Simulation summary

Within r2SCAN meta-GGA, Ca₂Pd₄AlGe₃ (space group No. 115) is found to have an absorption cross section per particle volume (C_abs/V) for a small sphere immersed in water, 400 to 700 nm of 35 μm²/μm³ and an absorption cross section per particle volume (C_abs/V) for a small sphere immersed in water, 700 to 1350 nm of 5.1 μm²/μm³.

Within r2SCAN+rVV10, Cu(111) in contact with LaOCl(001) is found to have an equilibrium interfacial distance d0 of 2.65 Å.

Within r2SCAN meta-GGA, Sc₄Pd₅Au (space group No. 12) is found to have an interband part of Im ε(ω) at a photon energy of 3 eV of 9.2 and an interband part of Im ε(ω) at a photon energy of 5 eV of 11.

Mo3S7 (space group P-1) was studied in r2SCAN+rVV10, where its computed Eg^dir equals 1.10 eV.

Within r2SCAN meta-GGA, AgAu₈Ga₂ (space group No. 12) is found to have an absorption cross section per particle volume (C_abs/V) for a small sphere immersed in water, 400 to 700 nm of 22 μm²/μm³ and an absorption cross section per particle volume (C_abs/V) for a small sphere immersed in water, 700 to 1350 nm of 2.3 μm²/μm³.

tetragonal CuBSe₂(101) with a rhombohedral RbLaO₂(101̄4) overlayer was studied in r2SCAN+rVV10, where its work of separation equals 0.737 J m⁻², its shortest distance across the interface equals 1.87 Å and its potential step due to the interface dipole equals -2.04 eV.

Within r2SCAN+rVV10, C₂₄H₁₈N₆O₂ (space group No. 2) is found to have a density of states effective mass for electrons of 4.0 m_e, a conduction-band effective DOS at room temperature of 2e+20 cm⁻³, an energy offset of the second conduction band from the first of 1.48 eV, a hole eff. mass of 3.7 m_e, a hole density-of-states effective mass of 3.5 m_e and a Nv at room temperature of 1.6e+20 cm⁻³.

NbCoNiRh (space group No. 47) was studied in r2SCAN meta-GGA, where its E_form equals -0.29 eV atom⁻¹.